DFT results

Calculations on Ge1 Hf2 N4 (space group Pm, #6) with PBEsol yield a unit cell volume of 206.4 Å³ and a number of atoms in the cell of 14.
Calculations on B2 Ru1 Y1 (space group Pnma, #62) with r2SCAN yield a unit cell volume (Z = 4) of 199.0 Å³ and a volume per atom of 12.44 Å³.
With HISS, we obtain for Ca3 Hg1 Zn3 (space group Imm2, #44) a volume of the unit cell of 366.4 Å³ and a number of formula units Z of 2.
Calculations on La3Zr5Ta2 (space group P2/m) with r2SCAN yield a unit cell volume of 257.8 Å³ and a number of atoms in the cell of 10.
Calculations on NbI4 (space group C2/m) with r2SCAN+D4 yield a unit cell volume (20 atoms) of 744.2 Å³.
With r2SCAN+rVV10, we obtain for Ba2BiNbO6 (space group C2/m) a cell volume of 312.2 Å³ and a number of atoms in the cell of 20.
Calculations on As4 Sr3 (space group Fdd2, #43) with r2SCAN yield a conventional cell volume (56 atoms) of 1612 Å³.
Calculations on Zr2MoRh3 (space group R-3m) with PET-OMat-S (machine-learned potential) yield a unit cell volume (hexagonal axes, 18 atoms) of 306.3 Å³.
With rev-vdW-DF2, we obtain for C1 Ge1 Ti1 Zr1 (space group P6̄m2, #187) a volume of the conventional unit cell of 118.8 Å³ and a number of formula units Z of 2.
Calculations on 4H-barium manganite (space group P6₃/mmc, #194) with PBEsol (remark: not the ground state) yield a unit cell volume (Z = 4) of 250.8 Å³ and a volume per atom of 12.54 Å³.
Calculations on Na2TlCeSe4 (space group P2/m) with r2SCAN+rVV10 yield a volume of the conventional unit cell of 209.0 Å³ and a number of atoms in the cell of 8.
With r2SCAN, we obtain for 1T-manganese diselenide a unit-cell volume of 66.51 Å³ and a number of formula units Z of 1.
Calculations on Ca1 H1 N1 Sr1 (space group R3m, #160) with r2SCAN yield a cell volume (hexagonal axes, Z = 3) of 214.9 Å³.
With r2SCAN, we obtain for Al1 Ga1 Pt5 Zr1 (space group I4mm, #107) a unit cell volume of 245.6 Å³ and a number of formula units Z of 2.
Calculations on Cs1 N1 O26 Sb2 W6 (space group R3, #146) with r2SCAN+U yield a cell volume (hexagonal axes) of 1641 Å³ and a number of atoms in the cell of 108.
Calculations on Sr3Al2O6 (space group I4/mmm) with MACE-MPA-0 (machine-learned potential) yield a cell volume V (22 atoms) of 291.3 Å³.
Calculations on Li1 S8 (space group P1̄, #2) with optB88-vdW yield a unit cell volume of 188.3 Å³, a number of formula units Z of 1 and a volume per atom of 20.92 Å³.
With r2SCAN+D3(BJ), we obtain for GaSe (space group C2/m) (remark: doubtful) a cell volume V of 201.0 Å³, a number of formula units Z of 4 and a volume per atom of 25.12 Å³.
Calculations on GaSb (gallium antimonide) (space group P4/nmm, #129) with PBEsol (remark: doubtful: it relaxed to a cell whose proportions differ from the given one's by over 8%) yield a unit cell volume (Z = 2) of 95.26 Å³.
Calculations on Ba2 Rh2 Si1 (space group R3̄m, #166) with PBEsol yield a conventional cell volume (hexagonal axes, 15 atoms) of 438.6 Å³.
With r2SCAN, we obtain for Mg1 Sc1 Zn1 (space group P6̄2m, #189) a unit-cell volume of 177.6 Å³ and a number of atoms in the cell of 9.
Calculations on Fe3CoAlSi3 (space group R3) with r2SCAN yield a volume of the conventional unit cell (hexagonal axes, Z = 3) of 268.6 Å³.
With rev-vdW-DF2, we obtain for hexagonal ZIS (space group P6₃mc, #186) a unit cell volume (14 atoms) of 322.8 Å³ and a volume per atom of 23.06 Å³.
With MEAM (force field), we obtain for Fe1 Mn1 Ni2 (space group P4mm, #99) a conventional cell volume (4 atoms) of 46.26 Å³.
Calculations on K3NaO2 (space group P-4m2) with HSE06 yield a unit cell volume of 121.1 Å³ and a number of atoms in the cell of 6.
Calculations on F12 P2 Ra1 (space group R3̄m, #166) with r2SCAN+rVV10 yield a cell volume V (hexagonal axes) of 650.7 Å³, a number of formula units Z of 3 and a volume per atom of 14.46 Å³.
With r2SCAN, we obtain for Cu5 Ga1 Ni6 (space group Immm, #71) a cell volume V (24 atoms) of 264.7 Å³.
Calculations on Hf1 Ta1 V4 (space group R3̄m, #166) with PET-MAD-S 1.6 (machine-learned potential) yield a volume of the conventional unit cell (hexagonal axes) of 562.4 Å³ and a number of atoms in the cell of 36.
With PET-OMat-S (machine-learned potential), we obtain for YAuZn2Ge (space group I4mm) a unit cell volume (Z = 2) of 192.2 Å³.
Calculations on BiS₂ (bismuth disulfide) (space group Pa3̄, #205) with r2SCAN+D3(BJ) yield a unit cell volume (Z = 4) of 300.8 Å³.
Calculations on Co8 V1 Y3 (space group R3̄m, #166) with r2SCAN yield a unit cell volume (hexagonal axes, 36 atoms) of 536.8 Å³.
Calculations on Sc2Zn3In3 (space group P-6m2) with r2SCAN yield a volume of the conventional unit cell (Z = 1) of 156.0 Å³.